Calculated properties

Formula; Symmetry; System; Method; Remark; Result
AlHg2CuSe4; I-4; Mg_Al center; r2SCAN+rVV10 with HSE06 band edges; -; "charge-state transition level (0/−) referenced to the VBM 0.02 eV; charge-state transition level (0/−) under the CBM 0.85 eV"
Cd5OS4; I-4m2; H_i center; r2SCAN with HSE06 band edges; -; "charge-state transition level (+/0) referenced to the VBM 1.72 eV; charge-state transition level (+/0) under the CBM 0.02 eV"
AlZnLa3S7; P63; Al_Zn center; DD-RSH-CAM; -; "charge-state transition level (+/0) referenced to the VBM 2.69 eV; charge-state transition level (+/0) under the CBM 1.00 eV; charge-state transition level (0/−) referenced to the VBM 2.87 eV; charge-state transition level (0/−) under the CBM 0.81 eV"
a-O-Si-N (36.4 at.% Si and 18.2 at.% N, balance O); -; H_i center, ⟨…⟩ over sites; r²SCAN; "the same calculation in HSE06 failed its lab check in oxides; a learned potential made the glass"; "charge-state transition level (+/0) referenced to the VBM 2.66 eV; charge-state transition level (0/−) referenced to the VBM 1.85 eV; charge-state transition level (+/−) referenced to the VBM 2.25 eV"
SnGe3O8; Immm; Cl_O center, on the 4j site with fractional coordinates 0.5, 0, 0.31; HSE; further charges may be stable; "charge-state transition level (+/0) referenced to the VBM 3.28 eV; charge-state transition level (+/0) under the CBM 0.02 eV"
wurtzite AlN; P63mc; Ga on Al's site next to Ti on Al's site; HSE; -; "charge-state transition level (+/0) referenced to the VBM 3.59 eV; charge-state transition level (+/0) under the CBM 2.01 eV; charge-state transition level (0/−) referenced to the VBM 4.98 eV; charge-state transition level (0/−) under the CBM 0.62 eV"
Ba2Mg3F10; C2/m; Ba vacancy, site 4i at 0.11 0 0.72; r2SCAN with HSE06 band edges; further charges may be stable; "charge-state transition level (−/2−) referenced to the VBM 2.98 eV; charge-state transition level (−/2−) under the CBM 6.51 eV"
AlInP2; I-42d; V_In center; r2SCAN with HSE06 band edges; further charges may be stable; "charge-state transition level (3+/+) referenced to the VBM 0.59 eV; charge-state transition level (3+/+) under the CBM 1.77 eV; charge-state transition level (+/−) referenced to the VBM 1.11 eV; charge-state transition level (+/−) under the CBM 1.25 eV; charge-state transition level (−/2−) referenced to the VBM 1.19 eV; charge-state transition level (−/2−) under the CBM 1.17 eV"
Sr4Cu2O7; P21/c; Sr vacancy, site 4e at 0.29 0.73 0.44; r2SCAN with HSE06 band edges; further charges may be stable; "charge-state transition level (2+/0) referenced to the VBM 0.35 eV; charge-state transition level (2+/0) under the CBM 1.82 eV; charge-state transition level (0/2−) referenced to the VBM 1.08 eV; charge-state transition level (0/2−) under the CBM 1.09 eV"
a-O-Al-Mg (28.6 at.% Al and 14.3 at.% Mg, balance O); -; Sb_Al center, ⟨…⟩ over sites; HSE; "this method failed its lab check; a learned potential made the glass; often metastable"; "charge-state transition level (0/−) referenced to the VBM 4.89 eV; charge-state transition level (0/−) under the CBM 0.29 eV"
GaMgAgSe3; Cm; Ga_Mg center; r2SCAN+rVV10 with HSE06 band edges; -; "charge-state transition level (+/0) referenced to the VBM 1.27 eV; charge-state transition level (+/0) under the CBM 0.03 eV"
KSnO5P; Pna21; N_O center, Wyckoff site 4a, x = 0.01, y = 0.49, z = 0.42; r2SCAN with HSE06 band edges; -; "charge-state transition level (2+/+) referenced to the VBM 1.07 eV; charge-state transition level (2+/+) under the CBM 4.11 eV; charge-state transition level (+/0) referenced to the VBM 1.40 eV; charge-state transition level (+/0) under the CBM 3.79 eV; charge-state transition level (0/−) referenced to the VBM 2.64 eV; charge-state transition level (0/−) under the CBM 2.55 eV"
Ca5Si2N6; C2/m; Si_i center; r2SCAN with HSE06 band edges; -; "charge-state transition level (+/0) referenced to the VBM 2.05 eV; charge-state transition level (+/0) under the CBM 1.68 eV; charge-state transition level (0/−) referenced to the VBM 2.35 eV; charge-state transition level (0/−) under the CBM 1.38 eV; charge-state transition level (−/2−) referenced to the VBM 3.04 eV; charge-state transition level (−/2−) under the CBM 0.68 eV"
AlScTeO6; P-31c; V_Sc center; r2SCAN with HSE06 band edges; -; "charge-state transition level (2−/3−) referenced to the VBM 2.13 eV; charge-state transition level (2−/3−) under the CBM 3.16 eV"
HgLiCsS2; Cmme; Ba_Cs center; HSE; -; "charge-state transition level (+/−) referenced to the VBM 2.64 eV; charge-state transition level (+/−) under the CBM 0.85 eV"
Mg2AsN3; Cmc21; V_N center, Wyckoff 8b, (x, y, z) = (0.15, 0.19, 0.41); HSE; further charges may be stable; "charge-state transition level (+/0) referenced to the VBM 3.47 eV; charge-state transition level (+/0) under the CBM 0.63 eV"
NaSn2P3O12; R-3c; V_O center, Wyckoff site 36f, x = 0.02, y = 0.19, z = 0.91; HSE; -; "charge-state transition level (2+/0) referenced to the VBM 2.38 eV; charge-state transition level (2+/0) under the CBM 2.98 eV"
alpha-trigermanium tetranitride; -; Si_N center, on the 6c site with fractional coordinates (0.0, 0.68, 0.04); r2SCAN with HSE06 band edges; -; "charge-state transition level (+/0) referenced to the VBM 2.08 eV; charge-state transition level (+/0) under the CBM 1.72 eV; charge-state transition level (0/−) referenced to the VBM 2.24 eV; charge-state transition level (0/−) under the CBM 1.56 eV"
zinc blende gallium monoarsenide; F-43m; (Te_As + Cu_Ga) complex; HSE; -; "charge-state transition level (0/−) referenced to the VBM 0.22 eV; charge-state transition level (0/−) under the CBM 1.13 eV"
CdSiAsP; I212121; C on P's site; r2SCAN with HSE06 band edges; -; "charge-state transition level (0/−) referenced to the VBM 0.03 eV; charge-state transition level (0/−) under the CBM 1.82 eV"
half-Heusler ScPdSb; F-43m; Te on Sb's site; DD-RSH-CAM; further charges may be stable; "charge-state transition level (+/0) referenced to the VBM 0.28 eV; charge-state transition level (+/0) under the CBM 0.03 eV"
InCa3P3; Pnma; In_P center, on the 4c site with fractional coordinates (0.05, 0.25, 0.37); HSE; further charges may be stable; "charge-state transition level (3+/+) referenced to the VBM 0.02 eV; charge-state transition level (3+/+) under the CBM 1.66 eV; charge-state transition level (+/0) referenced to the VBM 0.36 eV; charge-state transition level (+/0) under the CBM 1.32 eV; charge-state transition level (0/−) referenced to the VBM 0.64 eV; charge-state transition level (0/−) under the CBM 1.03 eV"
bismuth orthoarsenate; P21/c; As_i center; r2SCAN with HSE06 band edges; -; "charge-state transition level (0/−) referenced to the VBM 3.32 eV; charge-state transition level (0/−) under the CBM 1.50 eV"
NaPrO2; I41/amd; Mg on Pr's site; HSE; 4f levels left out; "charge-state transition level (2+/+) referenced to the VBM 0.37 eV; charge-state transition level (2+/+) under the CBM 4.37 eV; charge-state transition level (+/−) referenced to the VBM 1.04 eV; charge-state transition level (+/−) under the CBM 3.70 eV"
caesium potassium antimonide; Fm-3m; Sn_Sb center; r2SCAN+rVV10 with HSE06 band edges; -; "charge-state transition level (+/0) referenced to the VBM 0.42 eV; charge-state transition level (+/0) under the CBM 1.35 eV; charge-state transition level (0/−) referenced to the VBM 1.14 eV; charge-state transition level (0/−) under the CBM 0.63 eV"
Rh2HgSe4; Fd-3m; N_Se center; r2SCAN with HSE06 band edges; -; "charge-state transition level (+/0) referenced to the VBM 0.34 eV; charge-state transition level (+/0) under the CBM 0.61 eV; charge-state transition level (0/−) referenced to the VBM 0.41 eV; charge-state transition level (0/−) under the CBM 0.54 eV"
a-O-Ta (28.6 at.% Ta, balance O); -; S_Ta center, ⟨…⟩ over sites; r²SCAN; "the same calculation in HSE06 failed its lab check; a learned potential made the glass"; "charge-state transition level (+/0) referenced to the VBM 3.39 eV; charge-state transition level (0/−) referenced to the VBM 0.94 eV; charge-state transition level (+/−) referenced to the VBM 2.16 eV"
SmSr2SbO6; P21/c; Li_Sr center; r2SCAN with HSE06 band edges; 4f levels left out; "charge-state transition level (0/−) referenced to the VBM 1.09 eV; charge-state transition level (0/−) under the CBM 4.54 eV"
InSbSe; Pm; Cl_Se center, Wyckoff 1b, (x, y, z) = (0.08, 0.5, 0.81); DD-RSH-CAM; -; "charge-state transition level (+/−) referenced to the VBM 1.27 eV; charge-state transition level (+/−) under the CBM 0.33 eV"
Al2CaTe4; P4/nbm; V_Te center; r2SCAN+rVV10 with HSE06 band edges; -; "charge-state transition level (2+/0) referenced to the VBM 0.74 eV; charge-state transition level (2+/0) under the CBM 1.23 eV"
V2Bi4O11; P-1; Mo_V center; DD-RSH-CAM; further charges may be stable; "charge-state transition level (+/0) referenced to the VBM 2.24 eV; charge-state transition level (+/0) under the CBM 1.81 eV"
yttrium thiophosphate; I41/acd; V_S center, 32g site at (0.09, 0.11, 0.0); r2SCAN with HSE06 band edges; further charges may be stable; "charge-state transition level (2+/+) referenced to the VBM 0.75 eV; charge-state transition level (2+/+) under the CBM 2.46 eV; charge-state transition level (+/0) referenced to the VBM 1.08 eV; charge-state transition level (+/0) under the CBM 2.13 eV"